DFT results

When Ag₂Al₅ (C2/m, no. 12) is calculated with HSE06, the conventional cell volume is 236.1 Å³ and the number of formula units Z is 2.